| formula | space group | method | result |
|---|---|---|---|
| C14 Laves phase NbFe2 | P6_3/mmc | PBE+D3 | volume of the unit cell 150.2 Å³; number of formula units Z 4; volume per atom 12.52 Å³ |
| CoAg2Al | R-3m | EAM (force field) | volume of the unit cell (hexagonal axes, Z = 3) 185.4 Å³ |
| K3AgBr4 | Pm-3m | DFT-PBEsol | volume of the unit cell (Z = 1) 250.7 Å³; volume per atom 31.34 Å³ |
| Ba2UBe2As4 | C2/m | DFT-r2SCAN | volume of the unit cell (Z = 2) 445.1 Å³ |
| AuCuF6 | R-3 | HISS | volume of the unit cell (hexagonal axes, 24 atoms) 368.6 Å³ |
| PdHg | P2_13 | PET-OMAD-S (machine-learned potential) | volume of the unit cell 139.8 Å³; number of formula units Z 4 |
| C4H4O2 | P-1 | HSE06+D3 | volume of the unit cell 203.7 Å³; number of formula units Z 2; volume per atom 10.18 Å³ |
| Pt8Ga2Si | C2/m | DFT-r2SCAN | volume of the unit cell (22 atoms) 337.5 Å³ |
| In2Ga2As3Sb | P3m1 | DFT-r2SCAN | volume of the unit cell 217.6 Å³; number of formula units Z 1 |
| VAgAl2 | P4/mmm | r2SCAN+D3(BJ)-ATM | volume of the unit cell 59.87 Å³; number of atoms in the cell 4; volume per atom 14.97 Å³ |
| La3FeO6 | Cmc21 | DFT-PBEsol | volume of the unit cell 616.6 Å³; number of formula units Z 4 |
| Sn3Ge5 | Pm | DFT-PBEsol | volume of the unit cell 433.5 Å³; number of formula units Z 2; volume per atom 27.09 Å³ |
| Li2Ac3OsO9 | P-3m1 | DFT-r2SCAN | volume of the unit cell (Z = 1) 188.7 Å³ |
| Ti2PtPdIn2 | P-6m2 | MACE-MPA-0 (machine-learned potential) | volume of the unit cell (Z = 1) 104.8 Å³ |
| Rh2Pd7 | P-31m | DFT-PBEsol | volume of the unit cell 128.7 Å³; number of formula units Z 1 |
| MoNbCu3Al3 | P4mm | PET-OMAD-S (machine-learned potential) | volume of the unit cell (Z = 1) 112.3 Å³ |
| Sc4Zn3Al | R-3m | DFT-r2SCAN | volume of the unit cell (hexagonal axes, Z = 3) 448.8 Å³ |
| Nb3Sb | Pm-3n | DFT-PBEsol | volume of the unit cell (8 atoms) 143.4 Å³; volume per atom 17.93 Å³ |
| Li5Sb | R32 | PET-MAD-S 1.6 (machine-learned potential) | volume of the unit cell (hexagonal axes) 328.4 Å³; number of atoms in the cell 18 |
| SnS | R-3m | r2SCAN+rVV10 | volume of the unit cell (hexagonal axes) 313.9 Å³; number of formula units Z 6 |
| GeSiO4 | C2221 | MACE-MPA-0 (machine-learned potential) | volume of the unit cell 376.2 Å³; number of atoms in the cell 24; volume per atom 15.67 Å³ |
| Sr2TiSnO6 | P4/mmm | PET-OMat-S (machine-learned potential) | volume of the unit cell (10 atoms) 131.0 Å³; volume per atom 13.10 Å³ |
| Ru5GeSi4 | P4/mmm | PET-MAD-S 1.6 (machine-learned potential) | volume of the unit cell (10 atoms) 126.3 Å³; volume per atom 12.63 Å³ |
| Sc2TcSi2 | P4/mbm | DFT-r2SCAN | volume of the unit cell 166.5 Å³; number of atoms in the cell 10 |
| Lu2FeGaC | P4/mmm | PET-OMat-S (machine-learned potential) | volume of the unit cell (5 atoms) 84.20 Å³ |
| TiGeSi4O12 | I-4 | DFT-r2SCAN | volume of the unit cell (36 atoms) 731.9 Å³ |
| TiPt3 | I4/mmm | r2SCAN+D3(BJ) | volume of the unit cell 119.1 Å³; number of atoms in the cell 8 |
| Cs2AgNiF6 | Pmc2_1 | r2SCAN+U | volume of the unit cell (20 atoms) 324.0 Å³ |
| GdBi15Te15Se16S | P1 | r2SCAN+rVV10 | volume of the unit cell (Z = 1) 1499 Å³ |
| KScHfTiO6 | F-43m | MACE-MPA-0 (machine-learned potential) | volume of the unit cell 504.2 Å³; number of formula units Z 4; volume per atom 12.61 Å³ |
| SrPd6Al4 | P-6m2 | DFT-r2SCAN | volume of the unit cell 182.5 Å³; number of atoms in the cell 11; volume per atom 16.59 Å³ |
| rocksalt PbS | - | PET-MAD-S 1.6 (machine-learned potential) | volume of the unit cell 214.2 Å³; number of formula units Z 4 |